- Mg₃ZrB₆O₁₄ [Cm]: derived from r2SCAN and from diffusion Monte Carlo on cohesion (with LDA's fixed nodes) DMC cohesive energy density 0.792 eV/Å³